Calculated properties

Calculations on VH₂P₃O₁₀ [P2₁/c] with r²SCAN+U shifted to the HSE06 gap yield a refractive index at 589 nm (at 22° from c) of 1.59, a refractive index at 589 nm (along b) of 1.62 and a refractive index at 589 nm (at 45° from a) of 1.63.
Calculations on SrZnIn [P6̄m2] with r²SCAN yield an electrons per atom (filled shells, Zn 3d) of 10, a band centre from the Fermi level (filled shells, Zn 3d) of -7.33 eV, an electrons per atom (filled shells, In 5s) of 1.6, a band centre from the Fermi level (filled shells, In 5s) of -5.43 eV, an electrons per atom (filled shells, In 5p) of 3.3 and a band centre from the Fermi level (filled shells, In 5p) of -1.64 eV.
Calculations on Sc₃BrCl₂I₆ [Cm] with vdW-DF3-opt2 (remark: doubtful) yield a hole mass (harmonic mean over directions) of 1.754 m_e.
Calculations on ordered Mg₀.₂₅Zn₀.₇₅O [Cm] with r²SCAN (remark: signs depend on the cell's orientation) yield an ions' part of the Pockels coefficient (r51) of -0.49 pm/V, an ions' part of the Pockels coefficient (r13) of -0.40 pm/V, an ions' part of the Pockels coefficient (r11) of -0.15 pm/V, an ions' part of the Pockels coefficient (r21) of 0.24 pm/V, an ions' part of the Pockels coefficient (r33) of 0.07 pm/V and an ions' part of the Pockels coefficient (r62) of 0.09 pm/V.
With r²SCAN+U, we obtain for CoP₂O₇ [P1̄] a bulk over shear modulus of 1.11, a longitudinal sound speed of 4.59 km/s, a transverse sound speed of 2.93 km/s, a mean sound speed of 3.22 km/s, a Debye temperature of 406 K and a minimum lattice thermal conductivity of 1.0 W/(m K).
With r²SCAN with HSE06 band edges, we obtain for a F_O center in CaZn(CO₃)₂ [R3̄] (in the growth regime where the defect forms most readily) a formation energy with Fermi level at valence band top (charge +1) of -0.97 eV, a formation energy with Fermi level at valence band top (charge 0) of 2.79 eV and a formation energy with Fermi level at valence band top (charge -1) of 6.64 eV.
Calculations on Tl₃OsBr₇ [P1] with r²SCAN+rVV10 yield a Curie Weiss temperature of -75 K.
With r²SCAN + spin-orbit coupling, we obtain for Cu3Cr4S8 [R3m] an orbital moments (spins along c, Cu) of 0.009 μB and an orbital moments (spins along a, Cu) of 0.013 μB.
With r²SCAN, we obtain for monoclinic SiP₂O₇ (T = 300 K) a frequency below which heat is carried (50%) of 101 cm-1 and a frequency below which heat is carried (90%) of 356 cm-1.
Calculations on Y₂Cu₂O₂SeS [P4mm] with r²SCAN yield a mean longitudinal polar phonon of 37 meV.
Calculations on olivine Cd₂GeO₄ with r²SCAN yield a binding energy of a hydrogen-like donor of 51.6 meV, an orbital radius of a hydrogen-like donor of 15.3 Å and a static permittivity that screens a point charge of 9.1.
With PBEsol, at the ground state's structure, we obtain for Lu2Si4CN6 [P21/c] an estimated depth of Ce³⁺'s 5d level below the conduction band of 0.72 eV.
With strained cells' levels (r²SCAN, without spin-orbit coupling), we obtain for BiSiTe₃ [P3̄1m] a holes' deformation potential of 3.7 eV.
Calculations on zinc-blende CaS with DD-RSH-CAM yield a calculated band gap of 5.86 eV. In the lab, CaS (cubic, Fm-3m) shows a band gap of 4.52 eV (single crystal, indirect, optical absorption).
Calculations on V₃P [I4̄] with r²SCAN yield a colour CIELAB (L*) of 81, a colour CIELAB (a*) of 0.00, a colour CIELAB (b*) of 3 and a colour CIELAB (C*) of 3.
With HSE06 + spin-orbit coupling, we obtain for conduction-band electrons in α-NaVO₃ (remark: The electrons are so heavy that they may hop rather than move in bands, which the calculation assumes) a Seebeck coefficient at 600 K (doping 1e+18 per cm³) of -890 μV/K, a Seebeck coefficient at 600 K (doping 1e+19 per cm³) of -691 μV/K, a Seebeck coefficient at 600 K (doping 1e+20 per cm³) of -493 μV/K and a Seebeck coefficient at 600 K (doping 1e+21 per cm³) of -293 μV/K.
Calculations on TiV2O6 [Pmn21] with r²SCAN+U yield a largest atomic moment of 0.83 μB, a magnetisation of 0.26 T and a lead of parallel spins over the best other order of 2 meV per magnetic atom.
With HSE06, we obtain for interstitial Zr in Sr2ZrO4 [Pbam] (remark: further charges may be stable) a transition level above valence band (+3/+2) of 3.11 eV, a transition level below conduction band (+3/+2) of 2.00 eV, a transition level above valence band (+2/+1) of 3.91 eV and a transition level below conduction band (+2/+1) of 1.20 eV.
With r²SCAN, we obtain for Ni₆Ga₂B [Fm3̄m] a states at the Fermi level of 0.53 per eV per atom.
Calculations on Ca₂SbH [P4/nmm] with HSE06 yield a calculated smallest direct gap of 1.812 eV.
With r²SCAN, we obtain for YBi₂O₄I [P4/mmm] a mean on site force constant (Y) of 176 N/m, a mean on site force constant (Bi) of 205 N/m, a mean on site force constant (O) of 147 N/m and a mean on site force constant (I) of 43 N/m.
Calculations on Al₈BC₅ [R3̄m] with r²SCAN yield an interband ε2 (3 eV) of 0.43 and an interband ε2 (5 eV) of 13.
With r²SCAN with HSE06 band edges, we obtain for a Feᵢ center in Dy₂O₃ [Ia3̄] (in the growth regime where the defect forms most readily) (remark: further charges may be stable) a formation energy with Fermi level in mid gap of 2.62 eV.
Calculations on Fe₂P [I4/mcm] with SevenNet-l3i5 (machine-learned potential) yield a lowest optical phonon at the zone centre (negative if imaginary) of 40.98 cm⁻¹.
With PBE0, we obtain for Be_B-V_B in h-BN [P6₃/mmc] (remark: Be_B–v_B(-3) may not be converged; Be_B–v_B can rearrange into a lower defect; v_B can rearrange into a lower defect) a binding energy (positive if they attract) (Be_B(-1) + v_B(-2) → Be_B–v_B(-3)) of -0.99 eV.
With r²SCAN+U, we obtain for K₂BaNpF₈ [I4̄m2] a sizes of spin moments (with spin-orbit coupling, Np) of 2.54 μB and a net spin moment (with spin-orbit coupling) of 2.88 μB per formula unit.
With r²SCAN, we obtain for the trirutile Cr₂TeO₆ (100) surface a surface energy of 1.55 J/m2.
Calculations on CuAlTeSe [Cc] with phonons at Γ and the response to a field (r²SCAN) yield a static permittivity, as AMSET was given it of 9.7 and a polar phonon's effective energy of 37 meV.
With r²SCAN with HSE06 band edges, we obtain for Tb on Ge's site in Ge(SeO3)2 [P21/c] (in the growth that favours it most) a formation energy with Fermi level in mid gap of 2.03 eV.
With r²SCAN, with independent particles, we obtain for BiSc2O2 [I4/mmm] a film's extinction coefficient k at 365 nm of 1.64 and a film's refractive index n at 365 nm of 2.91.
Calculations on ordered Hf₀.₅Ti₀.₅Ag₂ [P4/mmm] with r²SCAN yield a nearest neighbours (Ag–Ag) of 2.83 Å, a nearest neighbours (Ti–Ag) of 2.85 Å and a nearest neighbours (Hf–Ag) of 2.90 Å.
With HSE06, we obtain for BaSrMnTe₃ [Pnma] a calculated least direct gap of 2.08 eV and a calculated band gap with spin-orbit coupling of 1.98 eV.